DFT results

r2SCAN run on orthorhombic ordered BaGa1.5Al2.5 in Ibam finished: nearest neighbours (Ga–Al) = 2.66 Å, nearest neighbours (Ba–Ga) = 3.43 Å
r2SCAN+rVV10 run on tetragonal Au4BaBi4 in P42/nmc finished: absorption of a small sphere in water (400 to 700 nm) = 12 μm²/μm³, absorption of a small sphere in water (700 to 1350 nm) = 3.9 μm²/μm³
r2SCAN run on glassy Si-La-O-N (cation ratio Si:La = 65:35, N/(N+O) = 0.08) (remark: a learned potential made the glass) finished: formation energy = -3.053 eV/atom
r2SCAN run on NiAgIn2 in Imm2 finished: density of states within about 0.2 eV of the Fermi level = 0.427 states/eV per atom, mean Fermi velocity = 7.485 10⁵ m/s